First-principles data

At the r2SCAN+rVV10 level, ReBr3 [R-3m, no. 166] (at 300 kelvin) shows a median phonon MFP for thermal transport of 27 nm, a median speed of heat-carrying phonons of 1.1 km/s and a median lifetime of the phonons responsible for heat conduction of 24 ps. According to r2SCAN, Zn4MnSe5 [R3m, no. 160] (at 300 kelvin) has a median phonon MFP for thermal transport of 110 nm, a median speed of heat-carrying phonons of 2.1 km/s and a median lifetime of the phonons responsible for heat conduction of 45 ps. At the r2SCAN+rVV10 level, AcBrClF [R3m, no. 160] (at 300 kelvin) shows a median phonon MFP for thermal transport of 19 nm, a median speed of heat-carrying phonons of 2.1 km/s and a median lifetime of the phonons responsible for heat conduction of 7.2 ps. According to r2SCAN+U, MnTiO3 [Cmcm, no. 63] (at 300 kelvin) has a median phonon MFP for thermal transport of 39 nm, a median speed of heat-carrying phonons of 4.1 km/s and a median lifetime of the phonons responsible for heat conduction of 10 ps. At the r2SCAN+U level, TlCrP2O7 [P21/c, no. 14] (at 600 kelvin) shows a median phonon MFP for thermal transport of 0.97 nm, a median speed of heat-carrying phonons of 1.6 km/s and a median lifetime of the phonons responsible for heat conduction of 0.57 ps. At the r2SCAN level, Heusler Co2MnGa (at 300 kelvin) shows a median phonon MFP for thermal transport of 32 nm, a median speed of heat-carrying phonons of 2.8 km/s and a median lifetime of the phonons responsible for heat conduction of 11 ps. At the r2SCAN level, NaCl-type LuN (at 600 kelvin) shows a median phonon MFP for thermal transport of 17 nm, a median speed of heat-carrying phonons of 2.9 km/s and a median lifetime of the phonons responsible for heat conduction of 7.1 ps. According to r2SCAN, BaRhIrO6 [P312, no. 149] (at 300 kelvin) has a median phonon MFP for thermal transport of 12 nm, a median speed of heat-carrying phonons of 2.3 km/s and a median lifetime of the phonons responsible for heat conduction of 6.0 ps. According to r2SCAN+U, alpha-NaMnO2 [C2/m] (at 300 K) has a median phonon MFP for thermal transport of 18 nm, a median speed of heat-carrying phonons of 3.9 km/s and a median lifetime of the phonons responsible for heat conduction of 4.4 ps. According to r2SCAN+rVV10, Mg3MnSe4 [Pmn21, no. 31] (at 300 kelvin) has a median phonon MFP for thermal transport of 140 nm, a median speed of heat-carrying phonons of 2.0 km/s and a median lifetime of the phonons responsible for heat conduction of 67 ps. At the r2SCAN level, CrVO4-type TlPO4 (at 600 kelvin) shows a median phonon MFP for thermal transport of 4.4 nm, a median speed of heat-carrying phonons of 2.1 km/s and a median lifetime of the phonons responsible for heat conduction of 2.3 ps. At the r2SCAN+rVV10 level, GaGeS [R-3m] (at 600 K) shows a median phonon MFP for thermal transport of 29 nm, a median speed of heat-carrying phonons of 2.3 km/s and a median lifetime of the phonons responsible for heat conduction of 13 ps. At the r2SCAN+rVV10 level, BaCuScTe2Se [Cmcm, no. 63] (at 300 kelvin) shows a median phonon MFP for thermal transport of 26 nm, a median speed of heat-carrying phonons of 2.0 km/s and a median lifetime of the phonons responsible for heat conduction of 14 ps. According to r2SCAN, AuAlS2 [R-3m] (at 600 K) has a median phonon MFP for thermal transport of 20 nm, a median speed of heat-carrying phonons of 3.4 km/s and a median lifetime of the phonons responsible for heat conduction of 5.9 ps. According to r2SCAN+rVV10, Sr2MnHfSe5 [Cmc21, no. 36] (at 300 kelvin) has a median phonon MFP for thermal transport of 14 nm, a median speed of heat-carrying phonons of 1.6 km/s and a median lifetime of the phonons responsible for heat conduction of 8.1 ps. According to r2SCAN, Sr3Ge2O7 [I4/mmm, no. 139] (at 300 kelvin) has a median phonon MFP for thermal transport of 32 nm, a median speed of heat-carrying phonons of 3.6 km/s and a median lifetime of the phonons responsible for heat conduction of 8.7 ps.